Calculated properties

compound & space group & theory & result \\
\hline
Hg2 O3 Te1 & Pma2 & r2SCAN+rVV10 & closest Te–O contact distance 1.86 angstrom; closest Hg–O contact distance 2.17 angstrom \\
K2SrV3F12 & C2/m & r2SCAN+U & closest V–F contact distance 1.91 angstrom; closest Sr–F contact distance 2.38 angstrom; closest K–F contact distance 2.66 angstrom \\
Al1 Bi1 Ge1 O5 & Pbam & r²SCAN & closest Ge–O contact distance 1.78 angstrom; closest Al–O contact distance 1.91 angstrom; closest Bi–O contact distance 2.30 angstrom \\
Na1 Se2 Tl3 & C2/m & r2SCAN+rVV10 & closest Na–Se contact distance 2.82 angstrom; closest Tl–Se contact distance 3.00 angstrom \\